Computed values

Sr2(SeO4)F2 (C2/c, no. 15), temperature: 300 K | DFT-r2SCAN | lattice contribution to the thermal conductivity 2.1 W/m·K | monoisotopic lattice thermal conductivity 2.1 W/m·K | lattice thermal conductivity at a grain size of 100 nm 1.8 W/m·K | lattice heat diffusivity 0.90 mm²/s | C_V/V 2.29 MJ/(m³ K) | heat-capacity-weighted anharmonic phonon linewidth as a percentage of frequency 2.9
InGaAlSb3 (Cm, no. 8), Si(Sb) center (next to 1 Al, 1 Ga and 2 In), 1 of 18 replaced | DFT-HSE06 | computed largest gap near E_F 0.957 eV | computed energy gap between occupied and unoccupied states 0.000 eV
LiSi2As3 (Cmc21, no. 36) | r2SCAN+rVV10 | volume 21 Å3/atom
RaSrMnAmO6 (F-43m, no. 216) | r2SCAN+U | energy separation to the next valence band of the same spin 0.41 eV
HfIrAu (I4mm, no. 107) | DFT-r2SCAN | mean Bader atomic volume of hafnium 12.1 Å³ | mean Bader atomic volume of iridium 20.4 Å³ | mean Bader atomic volume of gold 19.9 Å³
FrSnAs (P63mc) | r2SCAN+rVV10 | volume 36 Å3/atom
KLi2I3 (P-4m2, no. 115) | r2SCAN+rVV10 | electric field gradient V_zz at K -0.105 ×10²¹ V/m² | η_Q(K) 0.00 | magnitude of e²qQ/h at the K site 0.153 MHz | frequency of the uppermost K NQR line 0.077 MHz | electric field gradient V_zz at Li -0.011 ×10²¹ V/m² | η_Q(Li) 0.71
zinc-blende CaTe | r2SCAN+rVV10 | shear modulus G 3.6 GPa | elastic modulus (E) 10.2 GPa
KIO3 (R3) | DFT-r2SCAN (remark: has imaginary modes) | electronic part of the relative permittivity (ε_el) 3.26 | index of refraction 1.81 | refractive index anisotropy (Δn) 0.120 | reflectivity below the band gap 0.083 | electronic polarizability 9.13 Å³ per formula unit | ω_LO,max 815 cm-1; vs measured: KIO3 (P1): refractive index 1.8317 (at 589 nm, middle principal value)
CaNi6Ga4 (P-6m2, no. 187) | DFT-r2SCAN | ρλ product along the least favorable axis 19.0 ×10⁻¹⁶ Ω m²
amorphous Ta2O5, interstitial Al | DFT-HSE06 (remark: this method failed its lab check; a learned potential made the glass; the carrier often lies away from the defect) | SD of the (+3/+2) level above E_V over sites 0.20 eV | SD of the (+2/+1) level above E_V over sites 0.13 eV | SD of the (+3/+1) level above E_V over sites 0.13 eV
orthorhombic Ta3N5, temperature: 300 K | DFT-r2SCAN | a-axis phonon thermal conductivity κ_ph 17 W/m·K | LTC along the b-axis 11 W/m·K | κ_ph ∥ c 14 W/m·K
C16H26Cl2N4O4Pt (P-1, no. 2) | r2SCAN+rVV10 | effective mass of holes at 6° to the a-axis 1.8 m_0 | effective mass of holes at an angle of 24° to [1−10] 4.2 m_0 | out-of-plane hole effective mass (⊥ ab) 39 m_0
V2Si (I4/mcm, no. 140) | DFT-r2SCAN | computed band gap 0.0 eV
Fe3Co4Ge (P4/mmm, no. 123), at p = 4 GPa | DFT-HSE06 | volume 12 Å3/atom
Ba2SrAl2Ge2 (Immm, no. 71) | DFT-r2SCAN | Ba 5d partial density of states at the Fermi level per eV per Ba atom 0.45 | Sr 4d partial density of states at the Fermi level per eV per Sr atom 0.46 | Al 3p partial density of states at the Fermi level per eV per Al atom 0.21 | Ge 4s partial density of states at the Fermi level per eV per Ge atom 0.005 | Ge 4p partial density of states at the Fermi level per eV per Ge atom 0.11